First-principles data

Calculations on Sc4Cd3Al (space group P4/mmm) with DFT (r2SCAN) yield an abs. cross section per particle volume (small sphere in water, 400–700 nm) of 20 μm²/μm³ and an abs. cross section per particle volume (small sphere in water, 700–1350 nm) of 5.0 μm²/μm³. Calculations on monoclinic HgTl<sub>2</sub>SiF<sub>6</sub> (space group C2/m) with r2SCAN with spin–orbit coupling yield a valence-band spin splitting of 0.00 meV, a k-linear spin-splitting coefficient of the valence band of 0.00 eV Å, a CB spin splitting of 0.00 meV and a k-linear conduction-band spin-splitting coefficient of 0.00 eV Å. With r2SCAN+U, we obtain for Mn3B7O13F (space group R3c) a density of states effective mass for electrons of 0.88 m0, a conduction band effective density of states N<sub>c</sub> at 300 K of 2.1e+19 cm⁻³, an energy separation to the next conduction band of the same spin of 0.75 eV, a hole effective mass m<sub>p</sub>* of 21 m0, a valence-band density-of-states effective mass of 12 m0 and a valence band effective density of states N<sub>v</sub> at 300 K of 1.1e+21 cm⁻³. Calculations on orthorhombic AgCu<sub>2</sub>La (space group Cmcm) with DFT (r2SCAN) yield a mass density of 7.66 g/cm³. With DFT (r2SCAN), we obtain for monoclinic Ti<sub>2</sub>K<sub>2</sub>O<sub>5</sub> (space group C2/m) a ΔE<sub>hull</sub> of 0.0 meV/atom, an E<sub>coh</sub> of 5.72 eV per atom and a mass density of 3.01 g/cm³. With r2SCAN+U, we obtain for MnFe(PO4)2 (space group P21/m) a ΔE<sub>hull</sub> of 10 meV/atom and a mass density of 3.65 g/cm³. Calculations on trigonal IrNiKCl<sub>6</sub> (space group P312) with r2SCAN+U+rVV10 yield an abs(m<sub>spin</sub>) on Ni (SOC) of 1.68 μB and a total spin magnetic moment with spin-orbit coupling of 2.00 μB per formula unit. Calculations on (NH4)2FeF5·H2O (space group Pbcn) with r2SCAN+U+rVV10 shifted to the HSE06 gap yield an energy at which direct absorption first reaches 1 per micrometre of 5.14 eV, a calculated absorption onset energy minus bandgap of 0.00 eV, an energy at which direct absorption first reaches 10 per micrometre of 5.78 eV, a linear absorption coefficient (direct transitions, 589 nm) of 0.00 per μm and a theoretical maximum power conversion efficiency of a 0.5 μm thick solar cell from direct absorption of 0.0 %. Calculations on CuAu7Al2 (space group I4/mmm) with DFT (r2SCAN) yield a CIE L* of 91, a CIE 1976 a* coordinate of -1, a CIE 1976 b* coordinate of 12 and a CIELAB chroma of 12. Calculations on trigonal Al<sub>2</sub>PrSi<sub>2</sub> (space group P-3m1) with DFT (r2SCAN) yield a V<sub>zz</sub> at the Al nucleus of -0.26 ×10²¹ V/m², an EFG asymmetry parameter η at the Al site of 0.00, an Al NQCC (absolute value) of 0.908 MHz, a max. NQR freq. (Al) of 0.272 MHz, a V<sub>zz</sub> at the Si nucleus of -0.68 ×10²¹ V/m² and an EFG asymmetry parameter η at the Si site of 0.00. Calculations on tetragonal InFeTi<sub>2</sub> (space group P4/mmm) with DFT (r2SCAN) yield a N(E<sub>F</sub>) of 0.57 per eV per atom. Calculations on tetragonal MoTaFeO<sub>6</sub> (space group P4<sub>2</sub>nm) with r2SCAN+U yield a net magnetic moment μ of 0.00 μB/atom. Calculations on trigonal FeCuLu<sub>2</sub>O<sub>5</sub> (space group P31m) with r2SCAN+U yield a K<sub>0</sub> of 146 GPa. With r2SCAN+U, we obtain for triclinic V<sub>13</sub>SrO<sub>18</sub> (space group P1) a V<sub>zz</sub> at the Sr nucleus of 1.50 ×10²¹ V/m², an EFG asymmetry parameter η at the Sr site of 0.46, a Sr NQCC (absolute value) of 11.1 MHz and a max. NQR freq. (Sr) of 1.81 MHz. With DFT (r2SCAN), we obtain for rocksaline MoMgN<sub>2</sub> (+0.8% strain applied along the [11-20] axis) a strain energy E<sub>s</sub> of 0.937 meV/atom and a longitudinal stress in uniaxial tension (+) or compression (−) of 4.080 GPa. Calculations on monoclinic BiF<sub>5</sub> (space group C2/c) with r2SCAN+rVV10 yield a conduction-band effective mass normal to the (001) plane of 0.92 m0, a m<sub>e</sub>* along b of 1.0 m0 and an electron effective mass along the a axis of 1.1 m0. With optB88-vdW, we obtain for trigonal MoGeAs (space group P3<sub>2</sub>12) a near-Fermi-level density of states (DOS, window half-width ≈ 0.2 eV) of 0.715 states/eV per atom. Calculations on Li2O (space group P42/mnm) with hybrid DFT (HSE06) yield a calculated direct band gap of 5.21 eV and a calculated E<sub>gap</sub> with SO coupling of 5.21 eV. In experiments on Li2O (Fm-3m), the band gap is 8.0 eV (single crystal). With DFT (r2SCAN), we obtain for tetragonal IrCoSrSi<sub>2</sub> (space group I-4m2) a density of states at the Fermi level with spin-orbit coupling of 0.27 per eV per atom. With r2SCAN+rVV10, we obtain for monoclinic AuKCsSb (space group P2<sub>1</sub>/m) a stiffness coefficient c<sub>46</sub> of 1.5 GPa. Calculations on tetragonal PbRbIBr<sub>2</sub> (space group P4/mbm) with r2SCAN shifted to the HSE06 gap with spin–orbit coupling yield a calculated absorption onset energy minus bandgap of 0.08 eV, an energy at which direct absorption first reaches 10 per micrometre of 2.41 eV, a linear absorption coefficient (direct transitions, 589 nm) of 3.8 per μm and a theoretical maximum power conversion efficiency of a 0.5 μm thick solar cell from direct absorption of 29.6 %. Calculations on tetragonal AlCoRu<sub>2</sub> (space group P4/mmm) with PET-OMat-S (machine-learned potential) (remark: without LO-TO splitting) yield an ω<sub>max</sub>(Γ) of 356 1/cm. With r2SCAN with spin–orbit coupling, we obtain for electrons in the conduction band of triclinic AlGa<sub>7</sub>O<sub>12</sub> (space group P-1) a Seebeck coefficient at 300 K and a carrier concentration of 1e+18 cm⁻³ of -332 uV/K, a Seebeck coefficient at 300 K and a carrier concentration of 1e+19 cm⁻³ of -150 uV/K and a Seebeck coefficient at 300 K and a carrier concentration of 1e+20 cm⁻³ of -41 uV/K. Calculations on a C-on-Al substitution (C<sub>Al</sub>) in 2H-AlN with hybrid DFT (HSE06) yield a zero-phonon line energy E<sub>ZPL</sub> for capture of a hole by the defect with charge 0 of 3.97 eV, a reorganisation energy λ for hole capture by a centre of charge 0 of 1.44 eV, an average vibrational quantum for hole capture by a center of charge 0 of 74 meV, a lower-bound estimate of the Huang–Rhys parameter S for hole trapping in charge state 0 of 19.5, a classical barrier ΔE<sub>b</sub> for non-radiative hole capture in the 0 charge state of 1.11 eV and a PL peak position for radiative hole capture by the 0 charge state of 2.53 eV.